## orthorhombic trilithium heptaphosphide (Li3P7) (space group P212121), hole transport
HSE06 + SOC results
thermopower at 300 K for a doping level of 1e+18 cm⁻³: 564 μV/K
thermopower at 300 K for a doping level of 1e+19 cm⁻³: 367 μV/K
thermopower at 300 K for a doping level of 1e+20 cm⁻³: 181 μV/K
thermopower at 300 K for a doping level of 1e+21 cm⁻³: 47 μV/K

## trigonal MgPdTeO6 (space group P-31c), electrons as charge carriers
HSE06 + SOC results
thermopower at 300 K for a doping level of 1e+18 cm⁻³: -729 μV/K
thermopower at 300 K for a doping level of 1e+19 cm⁻³: -530 μV/K
thermopower at 300 K for a doping level of 1e+20 cm⁻³: -334 μV/K
thermopower at 300 K for a doping level of 1e+21 cm⁻³: -147 μV/K

## monoclinic TeSe4 (space group Cc), hole transport
HSE06 + SOC results
thermopower at 300 K for a doping level of 1e+18 cm⁻³: 553 μV/K
thermopower at 300 K for a doping level of 1e+19 cm⁻³: 355 μV/K
thermopower at 300 K for a doping level of 1e+20 cm⁻³: 163 μV/K
thermopower at 300 K for a doping level of 1e+21 cm⁻³: 26 μV/K

## cubic hafnium(IV) nitride, hole transport
r2SCAN + SOC results
thermopower at 300 K for a doping level of 1e+18 cm⁻³: 514 μV/K
thermopower at 300 K for a doping level of 1e+19 cm⁻³: 318 μV/K
thermopower at 300 K for a doping level of 1e+20 cm⁻³: 139 μV/K
thermopower at 300 K for a doping level of 1e+21 cm⁻³: 48 μV/K

## Na2S (space group Pnma), holes
r2SCAN + SOC results
thermopower at 300 K for a doping level of 1e+18 cm⁻³: 629 μV/K
thermopower at 300 K for a doping level of 1e+19 cm⁻³: 432 μV/K
thermopower at 300 K for a doping level of 1e+20 cm⁻³: 250 μV/K
thermopower at 300 K for a doping level of 1e+21 cm⁻³: 132 μV/K

## cubic Ba6HfO8 (space group Fm-3m), hole transport
r2SCAN + SOC results
thermopower at 300 K for a doping level of 1e+18 cm⁻³: 643 μV/K
thermopower at 300 K for a doping level of 1e+19 cm⁻³: 448 μV/K
thermopower at 300 K for a doping level of 1e+20 cm⁻³: 277 μV/K
thermopower at 300 K for a doping level of 1e+21 cm⁻³: 138 μV/K

## HoIrSi3 (space group I4mm), electrons
hybrid DFT (HSE06) results
thermopower at 300 K for a doping level of 1e+18 cm⁻³: 2 μV/K
thermopower at 300 K for a doping level of 1e+19 cm⁻³: 2 μV/K
thermopower at 300 K for a doping level of 1e+20 cm⁻³: 2 μV/K
thermopower at 300 K for a doping level of 1e+21 cm⁻³: 2 μV/K

## monoclinic zinc tantalate (ZnTa2O6) (space group C2/m), hole transport
HSE06 + SOC results
thermopower at 300 K for a doping level of 1e+18 cm⁻³: 685 μV/K
thermopower at 300 K for a doping level of 1e+19 cm⁻³: 487 μV/K
thermopower at 300 K for a doping level of 1e+20 cm⁻³: 292 μV/K
thermopower at 300 K for a doping level of 1e+21 cm⁻³: 115 μV/K

## hexagonal CaGaGe (space group P63/mmc), hole transport
r2SCAN + SOC results
remark: The undoped crystal's own electrons and holes change the coefficient by 10 μV/K or more up to 10²¹ per cm³ at 300 K, up to 10²¹ at 600 K and up to 10²¹ at 900 K, and the second set's often at heavier doping and lower temperature too. Those values, of which some even have their sign reversed, hang on the overlap, and on giving electrons and holes the same relaxation time. r2SCAN can close a real gap. HSE06 gives these bands no gap
thermopower at 300 K for a doping level of 1e+21 cm⁻³: -12 μV/K

## PrSF (space group P4/nmm), holes
r2SCAN + SOC results
thermopower at 300 K for a doping level of 1e+18 cm⁻³: 522 μV/K
thermopower at 300 K for a doping level of 1e+19 cm⁻³: 328 μV/K
thermopower at 300 K for a doping level of 1e+20 cm⁻³: 164 μV/K
thermopower at 300 K for a doping level of 1e+21 cm⁻³: 72 μV/K

## tetragonal zinc antimonate (ZnSb2O6) (space group P42/mnm), hole transport
HSE06 + SOC results
thermopower at 300 K for a doping level of 1e+18 cm⁻³: 716 μV/K
thermopower at 300 K for a doping level of 1e+19 cm⁻³: 519 μV/K
thermopower at 300 K for a doping level of 1e+20 cm⁻³: 327 μV/K
thermopower at 300 K for a doping level of 1e+21 cm⁻³: 152 μV/K

## rhombohedral BaSrNF (space group R3m), electrons as charge carriers
r2SCAN + SOC results
thermopower at 300 K for a doping level of 1e+18 cm⁻³: -500 μV/K
thermopower at 300 K for a doping level of 1e+19 cm⁻³: -316 μV/K
thermopower at 300 K for a doping level of 1e+20 cm⁻³: -171 μV/K
thermopower at 300 K for a doping level of 1e+21 cm⁻³: -57 μV/K

## triclinic KC6O3NH2Cl2 (space group P-1), electrons as charge carriers
HSE06 + SOC results
remark: The electrons are so heavy that they may hop rather than move in bands, which the calculation assumes
thermopower at 300 K for a doping level of 1e+18 cm⁻³: -691 μV/K
thermopower at 300 K for a doping level of 1e+19 cm⁻³: -492 μV/K
thermopower at 300 K for a doping level of 1e+20 cm⁻³: -296 μV/K
thermopower at 300 K for a doping level of 1e+21 cm⁻³: -109 μV/K

## chalcopyrite-type LiPN2, hole transport
HSE06 + SOC results
thermopower at 300 K for a doping level of 1e+18 cm⁻³: 644 μV/K
thermopower at 300 K for a doping level of 1e+19 cm⁻³: 447 μV/K
thermopower at 300 K for a doping level of 1e+20 cm⁻³: 254 μV/K
thermopower at 300 K for a doping level of 1e+21 cm⁻³: 101 μV/K

## orthorhombic zirconium triselenide (ZrSe3) (space group Cmcm), electrons as charge carriers
HSE06 + SOC results
thermopower at 300 K for a doping level of 1e+18 cm⁻³: -537 μV/K
thermopower at 300 K for a doping level of 1e+19 cm⁻³: -341 μV/K
thermopower at 300 K for a doping level of 1e+20 cm⁻³: -162 μV/K
thermopower at 300 K for a doping level of 1e+21 cm⁻³: -38 μV/K

## cubic ordered Hg0.25Cd0.75Se (space group P-43m), electrons as charge carriers
r2SCAN + SOC results
remark: The undoped crystal's own electrons and holes change the coefficient by 10 μV/K or more up to 10¹⁸ per cm³ at 900 K, and the second set's often at heavier doping and lower temperature too. Those values hang on the gap, and on giving electrons and holes the same relaxation time. r2SCAN usually makes a gap too narrow. HSE06 gives these bands a gap of 0.94 eV
thermopower at 300 K for a doping level of 1e+18 cm⁻³: -156 μV/K
thermopower at 300 K for a doping level of 1e+19 cm⁻³: -51 μV/K

## tetragonal SrSnP (space group P4/nmm), hole transport
r2SCAN + SOC results
remark: The undoped crystal's own electrons and holes change the coefficient by 10 μV/K or more up to 10²¹ per cm³ at 300 K, up to 10²¹ at 600 K and up to 10²¹ at 900 K, and the second set's often at heavier doping and lower temperature too. Those values, of which some even have their sign reversed, hang on the overlap, and on giving electrons and holes the same relaxation time. r2SCAN can close a real gap. HSE06 gives these bands no gap
thermopower at 300 K for a doping level of 1e+20 cm⁻³: -3 μV/K
thermopower at 300 K for a doping level of 1e+21 cm⁻³: -5 μV/K

## monoclinic LaBi5O9 (space group Cm), electrons as charge carriers
HSE06 + SOC results
thermopower at 300 K for a doping level of 1e+18 cm⁻³: -554 μV/K
thermopower at 300 K for a doping level of 1e+19 cm⁻³: -358 μV/K
thermopower at 300 K for a doping level of 1e+20 cm⁻³: -170 μV/K
thermopower at 300 K for a doping level of 1e+21 cm⁻³: -39 μV/K

## monoclinic Zn2Si2AsP3 (space group C2), hole transport
HSE06 + SOC results
thermopower at 300 K for a doping level of 1e+18 cm⁻³: 431 μV/K
thermopower at 300 K for a doping level of 1e+19 cm⁻³: 252 μV/K
thermopower at 300 K for a doping level of 1e+20 cm⁻³: 131 μV/K
thermopower at 300 K for a doping level of 1e+21 cm⁻³: 53 μV/K

## trigonal CaAl2Si2 (space group P-3m1), hole transport
HSE06 + SOC results
thermopower at 300 K for a doping level of 1e+18 cm⁻³: -41 μV/K
thermopower at 300 K for a doping level of 1e+19 cm⁻³: -38 μV/K
thermopower at 300 K for a doping level of 1e+20 cm⁻³: 3 μV/K
thermopower at 300 K for a doping level of 1e+21 cm⁻³: 26 μV/K

## trigonal TeSe2 (space group P-3m1), electrons as charge carriers
HSE06 + SOC results
thermopower at 300 K for a doping level of 1e+18 cm⁻³: -178 μV/K
thermopower at 300 K for a doping level of 1e+19 cm⁻³: -70 μV/K
thermopower at 300 K for a doping level of 1e+20 cm⁻³: -37 μV/K

## triclinic CaAs3 (space group P-1), electrons as charge carriers
r2SCAN + SOC results
remark: The undoped crystal's own electrons and holes change the coefficient by 10 μV/K or more up to 10¹⁹ per cm³ at 300 K, up to 10²⁰ at 600 K and up to 10²⁰ at 900 K, and the second set's often at heavier doping and lower temperature too. Those values, of which some even have their sign reversed, hang on the overlap, and on giving electrons and holes the same relaxation time. r2SCAN can close a real gap
thermopower at 300 K for a doping level of 1e+18 cm⁻³: 3 μV/K
thermopower at 300 K for a doping level of 1e+19 cm⁻³: -41 μV/K
thermopower at 300 K for a doping level of 1e+20 cm⁻³: -53 μV/K

## titania(B), electrons as charge carriers
HSE06 + SOC results
thermopower at 300 K for a doping level of 1e+18 cm⁻³: -640 μV/K
thermopower at 300 K for a doping level of 1e+19 cm⁻³: -442 μV/K
thermopower at 300 K for a doping level of 1e+20 cm⁻³: -248 μV/K
thermopower at 300 K for a doping level of 1e+21 cm⁻³: -86 μV/K

## monoclinic Li3(TeO3)(OH) (space group P21/m), electrons as charge carriers
r2SCAN + SOC results
thermopower at 300 K for a doping level of 1e+18 cm⁻³: -658 μV/K
thermopower at 300 K for a doping level of 1e+19 cm⁻³: -460 μV/K
thermopower at 300 K for a doping level of 1e+20 cm⁻³: -266 μV/K
thermopower at 300 K for a doping level of 1e+21 cm⁻³: -95 μV/K